{"compound": "Pd2HfTaSe6", "space_group": "#2", "method": "r2SCAN+rVV10", "net magnetic moment [μB per atom]": 0.00}
{"compound": "UCoB4", "space_group": "#55", "method": "r2SCAN", "net magnetic moment [μB per atom]": 0.00}
{"compound": "LiMgFeO3", "space_group": "#44", "method": "r2SCAN-L", "net magnetic moment [μB per atom]": 0.00}
{"compound": "(101)-oriented FeAu4 surface", "space_group": "#139", "system": "t_film = 8.4 Å", "method": "r2SCAN", "net magnetic moment [μB per atom]": 0.66}
{"compound": "AgCuCl4", "space_group": "#15", "method": "r2SCAN+rVV10", "net magnetic moment [μB per atom]": 0.00}
{"compound": "PbVO3", "space_group": "#11", "method": "AM05+U", "net magnetic moment [μB per atom]": 0.20}
{"compound": "FeTaTe3", "space_group": "P21/m", "method": "LDA", "net magnetic moment [μB per atom]": 0.35}
{"compound": "Ag2GeO4", "space_group": "Fddd", "method": "r2SCAN", "net magnetic moment [μB per atom]": 0.00}
{"compound": "YInN2", "space_group": "#156", "method": "r2SCAN", "net magnetic moment [μB per atom]": 0.01}
{"compound": "Sc11Ni4In9", "space_group": "#65", "method": "r2SCAN", "net magnetic moment [μB per atom]": 0.03}
{"compound": "Co7P4", "space_group": "#187", "method": "r2SCAN", "net magnetic moment [μB per atom]": 0.00}
{"compound": "Tl2ZnCoF6", "space_group": "#225", "method": "r2SCAN+U", "net magnetic moment [μB per atom]": 0.00}
{"compound": "MoCr4Al", "space_group": "F-43m", "method": "r2SCAN", "net magnetic moment [μB per atom]": 0.00}
{"compound": "spinel Zr3N4", "method": "r2SCAN", "net magnetic moment [μB per atom]": 0.00}
{"compound": "Ce3GaN", "space_group": "#221", "method": "AM05", "net magnetic moment [μB per atom]": 0.34}
{"compound": "Pt4NiAlCo4", "space_group": "#65", "method": "r2SCAN", "net magnetic moment [μB per atom]": 0.95}
{"compound": "CaCu2F9", "space_group": "P321", "method": "r2SCAN", "net magnetic moment [μB per atom]": 0.00}
{"compound": "KY2InSe4", "space_group": "P2/m", "method": "r2SCAN+rVV10", "net magnetic moment [μB per atom]": 0.00}
{"compound": "Na3MgCo2O6", "space_group": "#5", "method": "r2SCAN+U", "net magnetic moment [μB per atom]": 0.00}
{"compound": "Cs2HgNpCl6", "space_group": "#59", "method": "r2SCAN+rVV10", "net magnetic moment [μB per atom]": 0.30}
{"compound": "InTa2N2", "space_group": "#139", "method": "r2SCAN", "net magnetic moment [μB per atom]": 0.00}
{"compound": "Rb2CuCl4", "space_group": "#64", "method": "r2SCAN+D3", "net magnetic moment [μB per atom]": 0.14}
{"compound": "MgHfCoNi", "space_group": "#216", "method": "r2SCAN", "net magnetic moment [μB per atom]": 0.00}
{"compound": "FePd3Au", "space_group": "Cmcm", "system": "on the lattice of FePd3Cu", "method": "PBEsol", "net magnetic moment [μB per atom]": 0.80}
{"compound": "Ba2MnTaO6", "space_group": "#62", "method": "r2SCAN+U", "net magnetic moment [μB per atom]": 0.00}
{"compound": "ScMnFe4", "space_group": "F-43m", "method": "r2SCAN", "net magnetic moment [μB per atom]": 2.16}
{"compound": "NbMnRh2", "space_group": "#123", "method": "r2SCAN", "net magnetic moment [μB per atom]": 0.96}
{"compound": "LaNiO6Br", "space_group": "#149", "system": "magnetic moments in a 120° spiral", "method": "LDA", "remark": "doubtful: this method may have relaxed the cell to another structure than the given one", "net magnetic moment [μB per atom]": 0.00}
{"compound": "AlSiCN", "space_group": "#156", "method": "r2SCAN", "net magnetic moment [μB per atom]": 0.00}
{"compound": "FeTa2S4", "space_group": "#164", "method": "r2SCAN+rVV10", "net magnetic moment [μB per atom]": 0.00}
{"compound": "IrCoZn2", "space_group": "#123", "method": "rSCAN", "net magnetic moment [μB per atom]": 0.35}
{"compound": "BaNb6S8", "space_group": "#174", "method": "PBEsol", "net magnetic moment [μB per atom]": 0.00}